First-principles data

Mo2TaVSe8 (No. 25) by HSE06+D3(BJ) (remark: doubtful) -> volume 19.2 Å³ per atom